First-principles data

r²SCAN predicts that AgBS$_{2}$ (R3c) has a square of the largest thickness-shear coupling factor k of 2.2 %, a highest transverse thin-film piezoelectric coefficient e$_{31}$,f of 0.18 C/m² and a maximum energy harvesting figure of merit of 0.6 GPa. r²SCAN predicts that CaH$_{4}$C$_{4}$O$_{6}$ (anhydrous calcium tartrate) (C222$_{1}$) has a square of the largest thickness-shear coupling factor k of 0.6 %, a highest transverse thin-film piezoelectric coefficient e$_{31}$,f of 0.12 C/m² and a maximum energy harvesting figure of merit of 0.28 GPa. r²SCAN predicts that MgSiAsP (Cc) has a square of the largest thickness-shear coupling factor k of 1.0 %, a highest transverse thin-film piezoelectric coefficient e$_{31}$,f of 0.25 C/m² and a maximum energy harvesting figure of merit of 0.7 GPa. r²SCAN+rVV10 and r²SCAN gives LaAlTe$_{2}$ (Pm) a square of the largest thickness-shear coupling factor k of 3.7 %, a highest transverse thin-film piezoelectric coefficient e$_{31}$,f of 0.64 C/m² and a maximum energy harvesting figure of merit of 1.9 GPa. r²SCAN+rVV10 and r²SCAN predicts that GeP$_{2}$S$_{6}$ (R3) has a square of the largest thickness-shear coupling factor k of 1.5 %, a highest transverse thin-film piezoelectric coefficient e$_{31}$,f of 0.35 C/m² and a maximum energy harvesting figure of merit of 0.92 GPa. r²SCAN+rVV10 and HSE06 predicts that Mg$_{4}$MnSe$_{5}$ (I$\bar{4}$) has a square of the largest thickness-shear coupling factor k of 3.3 %, a highest transverse thin-film piezoelectric coefficient e$_{31}$,f of 0.24 C/m² and a maximum energy harvesting figure of merit of 0.92 GPa. r²SCAN+rVV10 and r²SCAN predicts that ZrSnSe$_{4}$ (Imm2) has a square of the largest thickness-shear coupling factor k of 7.1 %, a highest transverse thin-film piezoelectric coefficient e$_{31}$,f of 0.39 C/m² and a maximum energy harvesting figure of merit of 1.7 GPa.